{"formula": "RbBe2Cl5", "sg": "P31m", "xc": "PBE", "ρ_calc [g/cm3]": 2.25, "ΔE vs. competing phases [meV atom⁻¹]": 12, "cohesion energy [eV per atom]": 3.55}
{"formula": "Rh₁₅Cd₈TlO₃₂", "sg": "No. 166", "xc": "r2SCAN", "ρ_calc [g/cm3]": 7.60, "ΔE vs. competing phases [meV atom⁻¹]": 4, "cohesion energy [eV per atom]": 4.29}
{"formula": "AgCl₃", "sg": "No. 187", "xc": "PBE", "ρ_calc [g/cm3]": 2.57, "ΔE vs. competing phases [meV atom⁻¹]": 47, "cohesion energy [eV per atom]": 1.94}
{"formula": "tetragonal LiMnO2", "sg": "I41/amd", "lab value": "LiMnO2 (orthorhombic, Pmmn): density 4.2 g/cm³", "xc": "r2SCAN+U", "ρ_calc [g/cm3]": 4.22}